{"formula": "yttrium metaborate", "sg": "P1", "xc": "r²SCAN", "net moment [μB per formula unit]": 0.00}
{"formula": "Mg3O", "sg": "P6_3/mmc", "xc": "GGA-PBE", "net moment [μB per formula unit]": 0.00}
{"formula": "Co5WMg2B2", "sg": "P4/mbm", "xc": "r²SCAN", "net moment [μB per formula unit]": 0.00}
{"formula": "Ga2CaB2O7", "sg": "Cmcm", "xc": "r²SCAN", "net moment [μB per formula unit]": 0.00}
{"formula": "Ag2SiTe3", "sg": "Cc", "xc": "r²SCAN+rVV10", "net moment [μB per formula unit]": 0.00}
{"formula": "CrVPO4N", "sg": "C2", "xc": "r²SCAN", "net moment [μB per formula unit]": 0.00}
{"formula": "Ag3Fe2Ge", "sg": "P6_3/mmc", "xc": "GGA-PBEsol", "remark": "another spin order may be lower", "net moment [μB per formula unit]": 5.94}
{"formula": "CoNi3", "sg": "I4/mmm", "xc": "optB86b-vdW", "net moment [μB per formula unit]": 3.46}
{"formula": "VCr4ReAs2", "sg": "P-4m2", "xc": "GGA-PBE", "net moment [μB per formula unit]": 0.00}
{"formula": "LaHf4Mo2", "sg": "P3", "xc": "r²SCAN", "net moment [μB per formula unit]": 0.00}
{"formula": "RbCsO", "sg": "P2/m", "xc": "r²SCAN+rVV10", "net moment [μB per formula unit]": 0.00}
{"formula": "BaI8", "sg": "C2/m", "xc": "GGA-PBE", "net moment [μB per formula unit]": 0.00}
{"formula": "MnRe4V3", "sg": "Im-3m", "xc": "r²SCAN", "net moment [μB per formula unit]": 2.3}
{"formula": "LaI2", "sg": "P-3m1", "xc": "r²SCAN+rVV10", "remark": "the magnetic order is undecided", "net moment [μB per formula unit]": 0.1}
{"formula": "AlSnN", "sg": "Pmn21", "xc": "r²SCAN+rVV10", "net moment [μB per formula unit]": 0.00}
{"formula": "Ta2CeCs2O7", "sg": "C2/m", "xc": "r²SCAN+U", "net moment [μB per formula unit]": 1.17}
{"formula": "AlMnEu3S7", "sg": "P6_3", "xc": "r²SCAN", "net moment [μB per formula unit]": 23.00}
{"formula": "SnLa3Te2", "sg": "P-3m1", "xc": "r²SCAN", "net moment [μB per formula unit]": 0.00}
{"formula": "Ti2PtO6", "sg": "P2_1/c", "xc": "r²SCAN", "net moment [μB per formula unit]": 0.00}
{"formula": "Zn8GeSi7Sb16", "sg": "I-4", "xc": "HSEsol", "net moment [μB per formula unit]": 0.00}
{"formula": "ZrSnGe", "sg": "P4/nmm", "xc": "r²SCAN", "net moment [μB per formula unit]": 0.00}
{"formula": "BiNb", "sg": "I-4", "xc": "r²SCAN", "net moment [μB per formula unit]": 0.00}
{"formula": "Pd6PtV", "sg": "P4/mmm", "xc": "GGA-PBEsol", "net moment [μB per formula unit]": 0.28}
{"formula": "Al2In4AgLi5Te12", "sg": "I-4", "xc": "r²SCAN", "net moment [μB per formula unit]": 0.00}
{"formula": "Cs2TeSe2", "sg": "Cmc21", "xc": "r²SCAN+rVV10", "net moment [μB per formula unit]": 0.00}
{"formula": "Be4NaP3", "sg": "P-3m1", "xc": "r²SCAN", "net moment [μB per formula unit]": 0.00}
{"formula": "UBaTl2Cl8", "sg": "Pmmm", "xc": "r²SCAN+rVV10", "net moment [μB per formula unit]": 2.00}
{"formula": "Na2(NO3)Cl", "sg": "Pnma", "xc": "r²SCAN+rVV10", "net moment [μB per formula unit]": 0.00}
{"formula": "PtVB", "sg": "Cmcm", "xc": "r²SCAN", "net moment [μB per formula unit]": 0.00}
{"formula": "VYO3", "sg": "Pm-3m", "xc": "r²SCAN", "remark": "doubtful; another spin order may be lower", "net moment [μB per formula unit]": 1.98}
{"formula": "BiGa8As7", "sg": "F-43m", "xc": "r²SCAN+rVV10", "net moment [μB per formula unit]": 0.00}
{"formula": "FeKGe3O8", "sg": "P-1", "xc": "r²SCAN", "net moment [μB per formula unit]": 0.00}